Q: What does r²SCAN give for GeV4Se8 (I-4m2)?
A: The energy above hull is 0.0 meV/atom, the cohesive energy is 4.14 eV/atom, the states at Fermi level is 0.39 per eV per atom, the unenhanced Sommerfeld coefficient is 12.1 mJ/(mol K²) and the density is 5.38 g/cm³.
In experiments on GeV4Se8 (cubic, F-43m), the density is 5.787 g/cm³ (calculated from X-ray cell).

Q: What does r²SCAN give for Ir3ScBa4O12 (R-3m)?
A: The energy above hull is 0.0 meV/atom, the cohesive energy is 5.63 eV/atom, the states at Fermi level is 0.38 per eV per atom, the unenhanced Sommerfeld coefficient is 18.0 mJ/(mol K²), the density is 8.09 g/cm³ and the formation energy with spin-orbit coupling is -2.263 eV/atom.

Q: What does r2SCAN+rVV10 give for GaY8Sb3Te4 (R-3m)?
A: The energy above hull is 4 meV/atom, the cohesive energy is 4.97 eV/atom, the states at Fermi level is 0.26 per eV per atom, the unenhanced Sommerfeld coefficient is 9.8 mJ/(mol K²), the density is 5.92 g/cm³ and the formation energy with spin-orbit coupling is -1.450 eV/atom.

Q: What does r²SCAN give for Mg7Rh2In2 (Immm)?
A: The energy above hull is 57 meV/atom, the cohesive energy is 2.80 eV/atom, the states at Fermi level is 0.33 per eV per atom, the unenhanced Sommerfeld coefficient is 8.7 mJ/(mol K²) and the density is 4.64 g/cm³.

Task: estimate the r²SCAN result for Rh2ErSi2 (I4/mmm).
Answer: energy above hull 0.0 meV/atom, states at Fermi level 0.42 per eV per atom, unenhanced Sommerfeld coefficient 5.00 mJ/(mol K²) and density 8.91 g/cm³

Q: What does r²SCAN give for Zn7MgCa2 (P-4m2)?
A: The energy above hull is 53 meV/atom, the cohesive energy is 1.84 eV/atom, the states at Fermi level is 0.45 per eV per atom, the unenhanced Sommerfeld coefficient is 10.7 mJ/(mol K²) and the density is 4.83 g/cm³.

Q: What does r²SCAN give for InSc2Se4 (Cmcm)?
A: The energy above hull is 111 meV/atom, the cohesive energy is 4.43 eV/atom, the states at Fermi level is 0.29 per eV per atom, the unenhanced Sommerfeld coefficient is 4.76 mJ/(mol K²) and the density is 5.19 g/cm³.

Task: estimate the r²SCAN result for Mg2La (P6/mmm).
Answer: energy above hull 32 meV/atom, cohesive energy 2.57 eV/atom, states at Fermi level 0.80 per eV per atom, unenhanced Sommerfeld coefficient 5.67 mJ/(mol K²) and density 3.65 g/cm³
In experiments on Mg2La (Fd-3m), the Sommerfeld coefficient is 12.69 mJ/(mol K²) and the density is 3.677 g/cm³.

Q: What does r²SCAN give for GaZn2Co (Pmmn)?
A: The energy above hull is 112 meV/atom, the cohesive energy is 2.64 eV/atom, the states at Fermi level is 0.42 per eV per atom, the unenhanced Sommerfeld coefficient is 3.92 mJ/(mol K²) and the density is 8.42 g/cm³.

Task: estimate the r²SCAN result for Tc2As3 (P-1).
Answer: energy above hull 0.0 meV/atom, cohesive energy 4.55 eV/atom, states at Fermi level 0.31 per eV per atom, unenhanced Sommerfeld coefficient 3.65 mJ/(mol K²) and density 8.44 g/cm³

Q: What does r²SCAN give for K6AgSn2 (R-3m)?
A: The energy above hull is 13 meV/atom, the cohesive energy is 1.78 eV/atom, the states at Fermi level is 0.28 per eV per atom, the unenhanced Sommerfeld coefficient is 5.94 mJ/(mol K²), the density is 2.63 g/cm³ and the formation energy with spin-orbit coupling is -0.167 eV/atom.

Task: estimate the r²SCAN result for Ga2Au2ZrHf (P-6m2).
Answer: energy above hull 24 meV/atom, cohesive energy 4.71 eV/atom, states at Fermi level 0.30 per eV per atom, unenhanced Sommerfeld coefficient 4.26 mJ/(mol K²), density 12.16 g/cm³ and formation energy with spin-orbit coupling -0.648 eV/atom

Q: What does r²SCAN give for Sn4Ca (Imma)?
A: The energy above hull is 104 meV/atom, the cohesive energy is 3.25 eV/atom, the states at Fermi level is 0.43 per eV per atom, the unenhanced Sommerfeld coefficient is 5.10 mJ/(mol K²), the density is 6.23 g/cm³ and the formation energy with spin-orbit coupling is -0.222 eV/atom.

Task: estimate the r²SCAN result for PtMgSr2O6 (R-3).
Answer: energy above hull 0.0 meV/atom, cohesive energy 4.91 eV/atom, states at Fermi level 0.33 per eV per atom, unenhanced Sommerfeld coefficient 7.8 mJ/(mol K²), density 6.62 g/cm³ and formation energy with spin-orbit coupling -2.130 eV/atom

Q: What does r²SCAN give for Hf4Ni2Al5 (P2/m)?
A: The energy above hull is 136 meV/atom, the cohesive energy is 5.25 eV/atom, the states at Fermi level is 0.40 per eV per atom, the unenhanced Sommerfeld coefficient is 10.4 mJ/(mol K²), the density is 8.44 g/cm³ and the formation energy with spin-orbit coupling is -0.464 eV/atom.

Q: What does r²SCAN give for Al5InCa5 (P-6m2)?
A: The energy above hull is 11 meV/atom, the cohesive energy is 3.17 eV/atom, the states at Fermi level is 0.43 per eV per atom, the unenhanced Sommerfeld coefficient is 11.2 mJ/(mol K²) and the density is 2.67 g/cm³.